Calculated properties

crystal & space group & case & method & result \\
\hline
bismuthinite (Bi2S3) & Pnma & interstitial Bi & DFT-HSE06 & transition level above valence band (+3/+1) 1.34 eV; transition level below conduction band (+3/+1) 0.65 eV \\
Na₂In₂IrO₆ & C2/m & - & DFT-r2SCAN & mean Bader basin volume (Na) 8.5 Å³; mean Bader basin volume (In) 12.3 Å³; mean Bader basin volume (Ir) 12.7 Å³; mean Bader basin volume (O) 14.9 Å³ \\
Bi3SbSe6 & P21/m & holes & HSE06 + spin-orbit coupling & Seebeck coefficient at 300 K (doping 1e+18 per cm³) 582 μV/K; Seebeck coefficient at 300 K (doping 1e+19 per cm³) 385 μV/K; Seebeck coefficient at 300 K (doping 1e+20 per cm³) 196 μV/K; Seebeck coefficient at 300 K (doping 1e+21 per cm³) 34 μV/K \\
CaMg2LaAg4 & R-3m & neutral La vacancy, 32-atom cell & PBEsol+D3(BJ) & density of states within about 0.4 eV of the Fermi level 0.541 states/eV per atom \\
Rb5CuP2 & P63/mmc & - & r2SCAN+rVV10 & distance to the next valence band 0.00 eV \\
Ca₃Pt₂Ge₃ & Cmcm & - & DFT-r2SCAN & states at Fermi level with spin-orbit coupling 0.46 per eV per atom \\
TaV₂Mn & Immm & - & HISS & lowest optical phonon at the zone centre (negative if imaginary) 179.3 cm⁻¹ \\
Fe4CoBe20Al5 & I-4 & - & DFT-PBEsol & calculated band gap 0.0 eV \\
FeCoP & Pnma & (112) surface & DFT-r2SCAN & work function 4.6 eV \\
Hf3S3Se2Te & P3m1 & - & r2SCAN+D3(BJ) & lattice constant a 3.712 Å; lattice constant c 18.46 Å; density 6.915 g/cm³; mean distance to the nearest neighbour 2.615 Å \\
CaIn₆Ga₂ & C2/m & - & DFT-r2SCAN & elastic constant (C11) 49.0 GPa; elastic constant (C12) 43.0 GPa; elastic constant (C13) 36.6 GPa; elastic constant (C22) 62.7 GPa; elastic constant (C23) 34.0 GPa; elastic constant (C33) 50.9 GPa \\
La3Mn2Sb3O14 & R-3m & (10-14) surface, ending in half a plane of O over La2Sb2O6, from the bulk band edges & DFT-HSE06 & surface electron affinity 3.8 eV \\
double perovskite Nd₂CoMnO₆ & - & - & r2SCAN+U & bulk over shear modulus 2.23; longitudinal sound speed 6.25 km/s; transverse sound speed 3.31 km/s; mean sound speed 3.70 km/s; Debye temperature 487 K; minimum lattice thermal conductivity 1.4 W/(m K) \\
KPO₂NH & R3̄ & - & DFT-r2SCAN & shear modulus 19.5 GPa; Young's modulus 49.5 GPa; Poisson ratio 0.27; density 2.49 g/cm³; hydrostatic bulk modulus 35.6 GPa; universal anisotropy index 0.08 \\
ordered Sr₀.₅Ca₀.₅HfO₃ & Imm2 & - & DFT-r2SCAN & hole mass (along a) 1.1 m_e; hole mass (along c) 1.4 m_e; hole mass (along b) 5.2 m_e \\
NpRh₂Si₂ & I4/mmm & - & DFT-r2SCAN & calculated band gap with spin-orbit coupling 0.00 eV \\